Computed values

LaIn3 (Pm-3m); BEEF-vdW; volume per atom 28.2 Å³ per atom